First-principles data

At the DFT (r2SCAN) level, Ta2MoGa (P4/mmm) shows a mean Bader effective charge Q$_B$ of Ta of 0.61 e, a mean Bader effective charge Q$_B$ of Mo of -0.52 e and a mean Bader effective charge Q$_B$ of Ga of -0.70 e.
At the r²SCAN+rVV10 level, BaSrZnTe3 (Pnma) shows a mean Bader effective charge Q$_B$ of Ba of 1.41 e, a mean Bader effective charge Q$_B$ of Sr of 1.50 e, a mean Bader effective charge Q$_B$ of Zn of 0.56 e and a mean Bader effective charge Q$_B$ of Te of -1.16 e.
According to DFT (r2SCAN), Hf2SnB (R-3m) has a mean Bader effective charge Q$_B$ of Hf of 1.59 e, a mean Bader effective charge Q$_B$ of Sn of -0.96 e and a mean Bader effective charge Q$_B$ of B of -2.22 e.
According to r²SCAN+rVV10, PuU$_2$Rb$_2$Te$_6$ (C2/m, no. 12) has a mean Bader effective charge Q$_B$ of Rb of 0.80 e, a mean Bader effective charge Q$_B$ of U of 1.77 e, a mean Bader effective charge Q$_B$ of Pu of 1.61 e and a mean Bader effective charge Q$_B$ of Te of -1.12 e.
According to DFT (r2SCAN), H-type La2Si2O7 (P-1) has a mean Bader effective charge Q$_B$ of La of 2.26 e, a mean Bader effective charge Q$_B$ of Si of 3.31 e and a mean Bader effective charge Q$_B$ of O of -1.59 e.
At the DFT (r2SCAN) level, NiPd (Cmcm) shows a mean Bader effective charge Q$_B$ of Ni of 0.21 e and a mean Bader effective charge Q$_B$ of Pd of -0.21 e.
At the DFT (r2SCAN) level, NiFe$_3$La$_2$ (R$\bar{3}$m, no. 166) shows a mean Bader effective charge Q$_B$ of La of 1.00 e, a mean Bader effective charge Q$_B$ of Fe of -0.39 e and a mean Bader effective charge Q$_B$ of Ni of -0.83 e.
According to DFT (r2SCAN), Sr2Rh4GeBi3 (P-4m2) has a mean Bader effective charge Q$_B$ of Sr of 1.42 e, a mean Bader effective charge Q$_B$ of Rh of -0.72 e, a mean Bader effective charge Q$_B$ of Ge of -0.06 e and a mean Bader effective charge Q$_B$ of Bi of 0.04 e.
At the r²SCAN+rVV10 level, La$_8$Sb$_3$AsTe$_4$ (R$\bar{3}$m, no. 166) shows a mean Bader effective charge Q$_B$ of La of 1.56 e, a mean Bader effective charge Q$_B$ of Sb of -1.71 e, a mean Bader effective charge Q$_B$ of As of -1.82 e and a mean Bader effective charge Q$_B$ of Te of -1.39 e.
At the DFT (r2SCAN) level, AlGa$_2$Ti$_2$ (Cmc2$_1$, no. 36) shows a mean Bader effective charge Q$_B$ of Ti of 1.09 e, a mean Bader effective charge Q$_B$ of Ga of -1.31 e and a mean Bader effective charge Q$_B$ of Al of 0.43 e.
At the r²SCAN+rVV10 level, ZrLa$_3$Rb$_3$Te$_8$ (R$\bar{3}$m, no. 166) shows a mean Bader effective charge Q$_B$ of Rb of 0.79 e, a mean Bader effective charge Q$_B$ of La of 1.75 e, a mean Bader effective charge Q$_B$ of Zr of 1.88 e and a mean Bader effective charge Q$_B$ of Te of -1.19 e.
At the r²SCAN+rVV10 level, C$_{20}$H$_{28}$N$_6$O$_6$S$_2$ (P$\bar{1}$, no. 2) shows a mean Bader effective charge Q$_B$ of C of 0.15 e, a mean Bader effective charge Q$_B$ of H of 0.24 e, a mean Bader effective charge Q$_B$ of O of -1.41 e, a mean Bader effective charge Q$_B$ of N of -1.34 e and a mean Bader effective charge Q$_B$ of S of 3.39 e.
At the DFT (r2SCAN) level, Rh$_5$Hf$_4$Y (P4/mmm, no. 123) shows a mean Bader effective charge Q$_B$ of Y of 1.59 e, a mean Bader effective charge Q$_B$ of Hf of 1.64 e and a mean Bader effective charge Q$_B$ of Rh of -1.63 e.
At the r²SCAN+U level, Ag2FeF5 (Immm) shows a mean Bader effective charge Q$_B$ of Ag of 0.80 e, a mean Bader effective charge Q$_B$ of Fe of 2.13 e and a mean Bader effective charge Q$_B$ of F of -0.75 e.
At the DFT (r2SCAN) level, ZrU$_2$Na$_2$S$_6$ (C2/m, no. 12) shows a mean Bader effective charge Q$_B$ of Na of 0.87 e, a mean Bader effective charge Q$_B$ of U of 1.96 e, a mean Bader effective charge Q$_B$ of Zr of 2.09 e and a mean Bader effective charge Q$_B$ of S of -1.29 e.
According to DFT (r2SCAN), Sn$_2$Pt$_9$Pd (P4/mmm, no. 123) has a mean Bader effective charge Q$_B$ of Pd of 0.16 e, a mean Bader effective charge Q$_B$ of Pt of -0.30 e and a mean Bader effective charge Q$_B$ of Sn of 1.27 e.